SnSiTe3 in No. 14 by r²SCAN => compression modulus 11 GPa
NbCu2 in No. 227 by HSE12 => compression modulus 160 GPa
MgZr2Au in P4mm by r²SCAN => compression modulus 84 GPa
TiIn3 in No. 139 by LDA => compression modulus 92 GPa